Calculated properties

- trigonal Al2In2ScYN6 in P3m1, #156: GGA-PBEsol cell volume 134.6 Å³, number of atoms in the cell 12
- Bi2Te3-type indium(III) telluride in R-3m, #166: rev-vdW-DF2 cell volume (hexagonal axes, 15 atoms) 461.8 Å³
- rhombohedral WTa4 in R-3m, #166: r2SCAN+SOC cell volume (hexagonal axes) 263.1 Å³, number of formula units Z 3
- tetragonal gallium telluride (GaTe) in I4/mcm, #140: MACE-MPA-0 (machine-learned potential) cell volume 459.1 Å³, number of formula units Z 8, volume per atom 28.69 Å³
- monoclinic SrBaNH in Cm, #8: GGA-PBEsol cell volume (24 atoms) 488.9 Å³
- monoclinic Al2Co2S5 in Pc, #7: r2SCAN+rVV10 cell volume (36 atoms) 678.2 Å³
- AuI in P63mc: PBEsol+U cell volume (4 atoms) 129.2 Å³
- orthorhombic Al2Ga4P5As in Pmm2, #25: r²SCAN cell volume 248.9 Å³, number of atoms in the cell 12